Computed values

crystal; symmetry; method; result; lab value
SnHf2Sc; Cmcm; r2SCAN meta-GGA; "ρ_calc 9.26 g/cm^3; energy above the lowest-energy combination of other phases -23 meV/atom; cohesive energy Ec 5.44 eV/atom; Fermi-level density of states 0.52 per eV per atom"; -
ordered Rb0.75K0.25BF4; P-4m2; r2SCAN meta-GGA; "ρ_calc 3.08 g/cm^3; energy above the lowest-energy combination of other phases 7 meV/atom; cohesive energy Ec 4.99 eV/atom"; -
InSn4Te5; R-3m; r2SCAN meta-GGA; "ρ_calc 6.41 g/cm^3; energy above the lowest-energy combination of other phases 28 meV/atom; cohesive energy Ec 2.96 eV/atom; Fermi-level density of states 0.32 per eV per atom"; -
BeSO4; I-4; r2SCAN meta-GGA; "ρ_calc 2.50 g/cm^3; energy above the lowest-energy combination of other phases -185 meV/atom; cohesive energy Ec 5.00 eV/atom"; density = 2.44 g/cm³ (α, tetragonal)